Q: What does r²SCAN give for ScRuIrIn (Pmmm)?
A: The plasma frequency is 5.01 eV, the root-mean-square Fermi velocity is 6.13 ×10⁵ m/s, the ρ·λ is 12.2 ×10⁻¹⁶ Ω m², the lowest Drude plasma frequency is 4.78 eV, the ħω_p (max) is 5.32 eV and the ρ × λ (best axis) is 10.7 ×10⁻¹⁶ Ω m².

Q: What does HSE give for Cs₃Fe₂Cl₈ (C2/m)?
A: The computed E_g is 0.00 eV.

Q: What does r²SCAN give for BaB₂S₄ (P2₁/c) (temperature: 300 K)?
A: The κ_ph is 2.2 W/(m·K), the isotopically pure lattice thermal conductivity is 2.3 W/(m·K), the κ_lat (grain size 100 nm) is 1.6 W/(m·K), the lattice component of thermal diffusivity is 1.4 mm²/s, the ρc_v is 1.58 MJ/(m³ K) and the heat-capacity-weighted anharmonic linewidth-to-frequency ratio in percent is 1.6.

Task: estimate the r²SCAN result for Ba2Cu3O5 (Immm) (remark: without LO-TO splitting).
Answer: top zone-centre optical mode 520 cm-1

Task: estimate the r²SCAN result for Mg15Ti2O14NF4 (P-3m1).
Answer: lowest plasma energy ħω_p over all polarisations 0.00 eV, intermediate-to-maximum principal plasma frequency ratio 1, fraction of incident solar radiation absorbed by a flat surface 79 %, −ε_1/ε_2 at 555 nm 0.00 and optical reflectance for 555 nm light 8 %

Q: What does r²SCAN give for La₉ScIn₂ (P4/mmm)?
A: The computed E_g is 0.00 eV.

Q: What does r²SCAN+rVV10 give for HgAsP (P4₁2₁2)?
A: The ΔE_f is 0.04 eV per atom.

Task: estimate the DD-RSH-CAM result for a Mg atom occupying an Al lattice site (Mg_Al) in ScAlTeO₆ (P3̄1c) (remark: further charges may be stable).
Answer: ε(-1/0) − E_v 2.06 eV and E_c − ε(-1/0) 5.09 eV

Task: estimate the r²SCAN + SOC result for Sr₆Se₅ (C2/m) (remark: The undoped crystal's own electrons and holes change the coefficient by 10 μV/K or more up to 10¹⁸ per cm³ at 300 K, up to 10²⁰ at 600 K and up to 10²⁰ at 900 K, and the second set's often at heavier doping and lower temperature too. Those values, of which some even have their sign reversed, hang on the gap, and on giving electrons and holes the same relaxation time. r2SCAN usually makes a gap too narrow. HSE06 gives these bands a gap of 0.71 eV).
Answer: Seebeck coefficient S of the undoped material at 300 K -561 uV/K, Seebeck coefficient S of the undoped material at 600 K -337 uV/K and Seebeck coefficient S of the undoped material at 900 K -261 uV/K

Q: What does r²SCAN give for IrPdSn₂ (Pmc2₁)?
A: The elastic constant C11 is 159 GPa, the elastic constant C12 is 82.1 GPa, the elastic constant C13 is 124 GPa, the elastic constant C22 is 110 GPa, the elastic constant C23 is 111 GPa and the elastic constant C33 is 237 GPa.

Q: What does AM05 give for HgZn₃Se₂Te₂ (Pm)?
A: The ΔE_f is -0.36 eV per atom.

Q: What does r²SCAN+rVV10 give for amorphous Ti56Ta25Bi19 oxide (remark: a learned potential made the glass)?
A: The harmonic specific heat at 100 K is 0.164 kJ/(kg K), the harmonic specific heat at 150 K is 0.245 kJ/(kg K), the harmonic specific heat at 200 K is 0.309 kJ/(kg K), the harmonic specific heat at 250 K is 0.357 kJ/(kg K), the harmonic specific heat at 300 K is 0.392 kJ/(kg K) and the harmonic specific heat at 400 K is 0.439 kJ/(kg K).

Q: What does r²SCAN give for SrIn₂S₄ (Imma)?
A: The hydrogenic donor binding energy is 8.1 meV, the effective donor Bohr radius a_D is 54.0 Å and the static permittivity ε_s in the screened Coulomb potential of a point charge is 16.4.

Task: estimate the HSE result for BaSrLaWO6 (P-1).
Answer: maximum absolute site-projected moment within W spheres 0.42 μB

Task: estimate the r²SCAN, from the Fermi surface result for Ti₂ZnN MAX phase.
Answer: ⟨ω_p⟩ 3.61 eV

Task: estimate the HSE result for a Sn atom occupying a Ga lattice site (Sn_Ga) in ZB GaAs.
Answer: net magnetic moment of the defect with charge +1 0 μB

Task: estimate the HSE result for Cs₂CePd₃F₁₂ (R3̄m).
Answer: computed direct gap E_g^dir 3.19 eV and computed electronic band gap E_g with SOC included 3.04 eV

Task: estimate the r²SCAN result for Ca₃RuO₆ (P2₁/c) (temperature: 600 K).
Answer: κ_ph 1.8 W/(m·K), isotopically pure lattice thermal conductivity 1.8 W/(m·K), κ_lat (grain size 100 nm) 1.7 W/(m·K), lattice component of thermal diffusivity 0.60 mm²/s, ρc_v 3.08 MJ/(m³ K) and heat-capacity-weighted anharmonic linewidth-to-frequency ratio in percent 7.5

Q: What does r²SCAN+rVV10 with HSE06 band edges give for P4/mbm YB4(001) on P-1 Ca2V2O7(101) (remark: this method failed a lab check: a barrier's change between two metals on one substrate)?
A: The n-type Schottky barrier is 0.622 eV and the p-type Schottky barrier is 3.89 eV.

Q: What does r²SCAN give for LiSiON (Pca2₁) (remark: signs depend on the cell's orientation)?
A: The lattice-mediated part of the Pockels coefficient r33 is -1.35 pm/V, the lattice-mediated part of the Pockels coefficient r51 is 0.29 pm/V, the lattice-mediated part of the Pockels coefficient r42 is 0.31 pm/V, the lattice-mediated part of the Pockels coefficient r13 is -0.10 pm/V and the lattice-mediated part of the Pockels coefficient r23 is 0.30 pm/V.

Task: estimate the r²SCAN+U result for SrCo₃(CO₃)₄ (R3).
Answer: single-axis rms displacement u_rms (Sr, 298 K) 0.101 Å, single-axis rms displacement u_rms (Co, 298 K) 0.085 Å, single-axis rms displacement u_rms (C, 298 K) 0.086 Å and single-axis rms displacement u_rms (O, 298 K) 0.113 Å

Task: estimate the r²SCAN+rVV10 result for ScSiTe₃ (P3̄1m) (temperature: 300 K).
Answer: median phonon mean free path for heat conduction 65 nm, median group speed of heat-conducting phonon modes 1.9 km/s and thermal-conductivity-weighted median phonon lifetime 29 ps

Task: estimate the r²SCAN+rVV10 shifted to the HSE06 gap result for FrCeCuS₃ (Cmcm).
Answer: long-wavelength refractive index 2.47, high-frequency dielectric constant 6.09, RI at 589 nm 3.09, Δn (long-wavelength limit) 0.409, 589 nm birefringence 1.034 and photon energy at which the direct absorption coefficient reaches 1 μm⁻¹ 1.97 eV

Q: What does r²SCAN give for Li₃RhNp₂Se₆ (C2/m)?
A: The mean atomic volume is 22.4 Å³ per atom.

Q: What does HSE give for Ga3InNAs3 (Amm2)?
A: The mean atomic volume is 21.0 Å³ per atom.

Q: What does r²SCAN+rVV10 give for HfMoS₃Te (P3m1)?
A: The lowest zone-center optical phonon frequency (negative if imaginary) is 23.25 cm-1.

Task: estimate the r²SCAN result for Mg₆AuIn (P6̄m2).
Answer: resistivity × MFP, worst axis 15.2 ×10⁻¹⁶ Ω m²

Q: What does r²SCAN+rVV10 give for amorphous Si65N35 at 2.270 g/cm³ (remark: a learned potential made the glass)?
A: The harmonic specific heat at 500 K is 0.911 kJ/(kg K) and the harmonic specific heat at 600 K is 0.955 kJ/(kg K).

Q: What does r²SCAN give for Ti₂Cu₂GeSiAs₂ (P4̄m2)?
A: The computed E_g is 0.00 eV.

Q: What does r²SCAN with HSE06 band edges give for crystalline AlTi on amorphous ZrO₂, interfacial oxygen 7 nm⁻² (remark: a learned potential made the glass; doubtful)?
A: The p-type Schottky barrier is 4.166 eV.

Task: estimate the SCAN result for Ni₄CuIn (F4̄3m) (remark: not the ground state; doubtful).
Answer: mean density of states in a window of roughly ±0.4 eV centred on E_F 0.943 states/eV per atom

Task: estimate the HSE result for WCl₆ (R3̄).
Answer: ΔE_f -0.87 eV per atom
Experiment gives it a formation enthalpy of -602.5 kJ/mol (298 K).